[r2SCANh] trigonal SrGaSiH in P3m1: magnetic moment = 0.00 μB per formula unit
[PBE] monoclinic KCrO2 in C2/m: magnetic moment = 0.00 μB per formula unit
[r2SCAN+rVV10] monoclinic SnSb2Te4 in P2/m: total magnetic moment = 0.00 μB/formula unit
[HSE06] cubic CrCo in Pm-3m (remark: doubtful; another spin order may be lower): total spin moment per formula unit = 3.12 μB
[HSE06+D3] cubic CsAlO2 in Fd-3m: net moment per formula unit = 0.00 μB
[MS2] monoclinic Na2RuO3 in C2/m (remark: other calculations of this phase find no net moment): magnetic moment = 2.00 μB/formula unit
[r²SCAN] tetragonal SrMo2O6 in P4/mmm: magnetic moment = 0.00 μB per formula unit
[r²SCAN] Fe3Ir8Ge in P-62m: net magnetisation = 0.00 μB per formula unit